Sr3AgGa2 in Cmmm / r2SCAN / L* value: 80 / redness (a*): 4 / CIE b*: 5 / chroma (C*ab): 7
Hf7N in P63/mmc, (10-10)-oriented surface / PBEsol / surface energy σ: 2.03 J/m^2
BiW2O7 in P2/c / r2SCAN+U / mean atomic volume: 13.3 Å3/atom
CaMoON2 in P1 / r2SCAN with spin–orbit coupling / valence-band spin-splitting energy: 0.00 meV / conduction band spin-splitting energy: 7 meV
LiO3 in Imm2, +3.6% shear strain between [010] and [100] / PBEsol+D3 / density of states within about 0.2 eV of the Fermi energy: 0.190 states/eV per atom / average band velocity magnitude at EF: 3.506 10⁵ m/s
BiInTe2 in R3m / HSE06 with spin–orbit coupling / 300 K thermoelectric power (TEP) without doping: 13 uV/K / 600 K thermoelectric power (TEP) without doping: 16 uV/K / 900 K thermoelectric power (TEP) without doping: 13 uV/K
Mn2Ni3 in R-3m / MEAM (force field) / lowest optical phonon frequency at Γ (imaginary shown as negative): 69.35 cm-1
Ba2TmNbO6 in Fm-3m, La on Ba's site / r2SCAN with HSE06 band edges (remark: further charges may be stable; 4f levels left out) / donor level (0/+) above Ev: 4.02 eV
Sc2SbTe in P63/mmc, spin-orbit: if heavy / the Boltzmann equation for a metal (r2SCAN, scaled by Ziman's formula, with PBEsol's spin-orbit correction) / electrical resistivity due to phonon scattering at 77 K in the Ziman approximation, using r2SCAN with any correction for spin-orbit interaction: 4.93 micro-ohm cm
Co6RhPt in P4/mmm / PBEsol+DMFT at 600 K with a fixed double counting / DMFT magnetic-ion character of the band-edge states (lesser of the two edge values, 0 if there is no gap or a broad band defines it): 0.00 %
MoO3 in Pna21, vanadium substitutional on Mo / DD-RSH-CAM / triple donor level (2+/3+) above Ev: 0.16 eV / triple donor level (2+/3+) below Ec: 3.75 eV
Sc4NCl6 in Pbam / r2SCAN / DOS at EF: 0.39 per eV per atom
LaMg2Ag2 in I4/mmm / r2SCAN / nearest-neighbour spacing d(Ag–Ag): 2.78 Å / shortest Mg–Ag bond length: 2.82 Å / shortest La–Ag bond length: 3.35 Å
Rb2NiBr5 in I4mm / PBEsol+DMFT / largest long-lived d-shell local moment in the paramagnetic state: 1.081 μB / maximum instantaneous local moment of a d shell: 1.432 μB
Sc3Ag3Au2 in P-62m / r2SCAN / imaginary part of the interband dielectric function at 3 eV: 7.9 / imaginary part of the interband dielectric function at 5 eV: 6.4
Mg4Zn3O7 in R3m / PBEsol / hole eff. mass (directional harmonic avg.): 1.198 m₀
Nb2SnC MAX phase, (10-11)-oriented surface, outermost layer Sn, subsurface Nb and C and, on the other side, outermost layer Nb, subsurface C / r2SCAN / mean surface energy γ: 1.78 J/m^2 / tensile surface stress averaged over both faces and all in-plane directions: 2.5 N/m
TiTeS in P-3m1, random alloy / r2SCAN+rVV10 / mixing enthalpy ΔH_mix: 13.7 meV atom⁻¹ / enthalpic interaction parameter: 0.082 eV per shared site / ρ: 4.78 g/cm3 / excess volume relative to Vegard's law: 4.2 %
La3YSb2 in Immm / r2SCAN+rVV10 / imaginary part of the interband dielectric function at 0.5 eV: 32 / imaginary part of the interband dielectric function at 0.75 eV: 30 / imaginary part of the interband dielectric function at 1 eV: 23 / imaginary part of the interband dielectric function at 1.25 eV: 20 / imaginary part of the interband dielectric function at 1.5 eV: 14 / imaginary part of the interband dielectric function at 2 eV: 11
BaCa2LaCu in P4/mmm / r2SCAN / Cu-site Vzz: 9.85 ×10²¹ V/m² / EFG asymmetry parameter η at the Cu site: 0.00 / Cu NQCC (absolute value): 52.4 MHz / frequency of the uppermost Cu NQR line: 26.2 MHz
CaGa4 in I4/mmm, (101) surface, ending in Ca over Ga and, on the other side, ending in Ga over Ga and Ga / r2SCAN / mean surface energy γ: 0.80 J/m^2 / tensile surface stress averaged over both faces and all in-plane directions: 1.3 N/m
LiGaGeO4 in Imma / HSE06 / calculated lowest direct bandgap: 5.43 eV / calculated SOC-corrected band gap: 5.38 eV / ρ: 5.15 g/cm3 / energy relative to competing phases: 34 meV atom⁻¹
BaSnF6 in R-3, Ni(Sn) defect / r2SCAN with HSE06 band edges / ZPL energy for hole capture by the -1 charge state: 4.04 eV / reorganisation energy λ for hole capture by a centre of charge -1: 1.69 eV / average phonon energy for hole capture in charge state -1: 44 meV / lower bound on the HR factor for hole capture at charge -1: 38.7 / classical barrier for nonradiative hole capture in charge state -1: 0.82 eV / emission maximum assuming radiative hole capture by a center of charge -1: 2.35 eV
CaScCu2Si2 in P-3m1, fixed CaScCu2Ge2 cell / MACE-MPA-0 (machine-learned potential) / lowest optical phonon frequency at Γ (imaginary shown as negative): 92.20 cm-1